Simulation summary

[MACE-MPA-0 (machine-learned potential)] TiHfSrSnO6 [F-43m]: cell volume V = 529.1 Å³, number of atoms in the cell = 40, volume per atom = 13.23 Å³
[r²SCAN+rVV10] C5H5CdIN6O [P21/c]: cell volume V (76 atoms) = 1064 Å³
[HSE] Ga2InN3 [Cmc21]: cell volume V = 301.7 Å³, number of atoms in the cell = 24, volume per atom = 12.57 Å³
[r²SCAN] CdMn2O4 [I41/a] (remark: not the ground state): cell volume V (Z = 4) = 334.8 Å³, volume per atom = 11.96 Å³
[rVV10] SnCa3Se4 [P4/mmm]: cell volume V (8 atoms) = 214.5 Å³, volume per atom = 26.81 Å³
[r²SCAN+rVV10] SrLu2S4 [Cmcm]: cell volume V (Z = 4) = 650.4 Å³
[r²SCAN] TlI [F-43m]: cell volume V (Z = 4) = 489.2 Å³, volume per atom = 61.15 Å³
[LDA] Ga4AlAs5 [I-4]: cell volume V = 444.8 Å³, number of formula units Z = 2